First-principles data

1. orthorhombic BeHg$_{3}$SeTe$_{3}$ (Amm2, no. 38): r²SCAN cell volume per atom 30.5 Å³ per atom
2. Rb3LuCl6 (R-3): r²SCAN+rVV10 formation energy relative to the convex hull 35 meV atom⁻¹, cohesive energy 3.96 eV/atom, crystallographic density D$_{x}$ 3.21 g/cc
3. Ir2Ag3Cu2 (C2/m): r²SCAN DOS within ~0.2 eV of E$_{F}$ 0.879 states/eV per atom
4. NaZnAsS3 (P21/m): r²SCAN+rVV10 NN As–S separation 2.23 Å, NN Zn–S separation 2.32 Å, NN Na–S separation 2.78 Å
5. orthorhombic KNa$_{2}$AgBr$_{4}$ (Cmcm, no. 63): r²SCAN+rVV10 formation energy relative to the convex hull 37 meV atom⁻¹, cohesive energy 3.00 eV/atom, crystallographic density D$_{x}$ 3.74 g/cc
6. Ti(10$\bar{1}$0)/Ag$_{2}$F(01$\bar{1}$1) stack: r²SCAN+rVV10 ideal work of separation (W$_{sep}$) 3.90 J m⁻², shortest film–substrate distance 1.99 Å, contact potential difference -0.82 eV
7. Ta2CuGa3 (P63/mmc): r²SCAN ε$_{2}$^inter(0.5 eV) 50, ε$_{2}$^inter(0.75 eV) 42, ε$_{2}$^inter(1 eV) 35, ε$_{2}$^inter(1.25 eV) 29, ε$_{2}$^inter(1.5 eV) 25, ε$_{2}$^inter(2 eV) 21
8. trigonal Cs$_{3}$Sb$_{2}$Br$_{3}$Cl$_{6}$ (P$\bar{3}$m1, no. 164): r²SCAN+rVV10 calculated direct band gap 2.40 eV, calculated E$_{gap}$ with SO coupling 1.99 eV
9. rhombohedral Rh$_{4}$CuGe$_{2}$ (R$\bar{3}$m, no. 166): r²SCAN magnitude of C$_{Q}$(Ge) 3.22 MHz, highest NQR transition frequency for Ge 0.537 MHz
10. orthorhombic Cs$_{2}$ZnSi (Cmcm, no. 63), (001) biaxial strain, ε$_{∥}$ = -3%, ε$_{⊥}$ = 0: r²SCAN harmonic average of the effective mass of holes over crystal directions 0.510 m_e, energy relative to the unstrained structure 8.404 meV atom⁻¹, average in-plane stress (tensile positive) -1.285 GPa
11. AgLaP4O12 (P2_1/c): r²SCAN strongest infrared line wavenumber 1007 cm⁻¹, intensity of the strongest IR band 2144 km/mol, total integrated IR intensity 13984 km/mol, maximum polar-mode LO frequency ω$_{LO}$ 1317 cm⁻¹
12. Ba2Sc2Bi2P (I4/mmm): r²SCAN+rVV10 worst-axis resistivity scaling figure of merit ρ$_{0}$ × λ 58.5 ×10⁻¹⁶ Ω m²
13. triclinic Hg$_{2}$OsF$_{8}$ (P$\bar{1}$, no. 2): r²SCAN magnetic moment per atom 0.00 Bohr magnetons per atom
14. triclinic TaH$_{6}$C$_{2}$O$_{2}$Br$_{3}$ (P$\bar{1}$, no. 2): HSE calculated direct band gap 3.63 eV, calculated E$_{gap}$ with SO coupling 3.51 eV, calculated lowest direct bandgap including spin-orbit interaction 3.57 eV
15. monoclinic In$_{3}$GaTeS$_{3}$ (Pm, no. 6), biaxial ε$_{∥}$ = +1%, (001) plane: r²SCAN energy relative to the unstrained structure 0.725 meV atom⁻¹, average in-plane stress (tensile positive) 0.452 GPa
16. ZnSc2S4 (Fd-3m), Zn on Sc's site, in the growth that favours it most: r²SCAN with HSE06 band edges defect formation energy at the valence band maximum (q = +1) 1.83 eV, defect formation energy at the valence band maximum (q = 0) 1.93 eV, defect formation energy at the valence band maximum (q = -1) 2.17 eV